Simulation summary

1. Sb<sub>4</sub>Te<sub>5</sub>Se [No. 166]: r²SCAN+rVV10 magnetic moment 0.00 μB per formula unit
2. WIn<sub>3</sub>N<sub>5</sub> [No. 62]: r2SCAN magnetic moment 0.00 μB/formula unit